{"formula": "KPaO3", "sg": "Pm-3m", "case": "neutral O vacancy, O-rich", "xc": "r2SCAN meta-GGA", "E_f [eV]": 6.54}
{"formula": "RhAuAl2", "sg": "Cm", "xc": "r2SCAN meta-GGA", "calculated bandgap [eV]": 0.00}